First-principles data

compound & symmetry & functional & conventional cell volume (16 atoms) [Å³] \\
\hline
Li₂AgSn & No. 216 & PET-MAD-S 1.6 (machine-learned potential) & 279.6 \\